We ran PBE+D3(BJ) on NbMoS3Se (Cm) and found that its unit-cell volume is 219.5 Å³ and its number of atoms in the cell is 12.
When Al5As3Sb2 (Imm2) is calculated with r2SCAN, the unit-cell volume is 506.9 Å³ and the number of formula units Z is 2.
We ran PBEsol on KAuF6 (R-3m) and found that its unit-cell volume (hexagonal axes, 24 atoms) is 369.9 Å³.
When BiPbP12 (P-1) is calculated with PBEsol, the unit-cell volume (Z = 1) is 258.8 Å³.
When Cd3ZnS2Se2 (Pm) is calculated with PBE, the unit-cell volume is 210.3 Å³ and the number of atoms in the cell is 8.
When Fe3RuSi4 (Im-3m) is calculated with PBEsol, the unit-cell volume is 173.7 Å³ and the number of atoms in the cell is 16.
We ran PBEsol on CdGaPSe (R3m) and found that its unit-cell volume (hexagonal axes) is 283.2 Å³ and its number of atoms in the cell is 12.
We ran HSE06 on Th10Sn3O26 (P2/c) and found that its unit-cell volume (78 atoms) is 1087 Å³.
We ran MEAM (force field) on hexagonal close-packed Pd and found that its unit-cell volume is 29.46 Å³, its number of atoms in the cell is 2 and its volume per atom is 14.73 Å³.
When WIr8Pb (I4/mmm) is calculated with r2SCAN, the unit-cell volume is 664.4 Å³ and the number of formula units Z is 4.
When Bi4TeS2 (R-3m) is calculated with r2SCAN+D4, the unit-cell volume (hexagonal axes) is 642.4 Å³ and the number of atoms in the cell is 21.
We ran PBE on anatase TiO2 (I4_1/amd) and found that its unit-cell volume (12 atoms) is 140.8 Å³ and its volume per atom is 11.73 Å³.
When BaZnIn (P-6m2) is calculated with r2SCAN, the unit-cell volume (Z = 1) is 93.66 Å³.
We ran PBEsol on WMoSi4 (Cmmm) and found that its unit-cell volume (12 atoms) is 160.0 Å³ and its volume per atom is 13.33 Å³.
When SnSiO4 (Cmmm) is calculated with WC, the unit-cell volume (12 atoms) is 119.4 Å³ and the volume per atom is 9.948 Å³.
We ran r2SCAN+D3(BJ)-ATM on LaPdSi (I4_1md) and found that its unit-cell volume (Z = 4) is 266.0 Å³ and its volume per atom is 22.16 Å³.